Simulation summary

Q: What does r²SCAN+rVV10 give for orthorhombic BaZnAl (#63)?
A: The reflectance dip wavelength is 520 nm and the reflectance at the dip minimum is 48 %.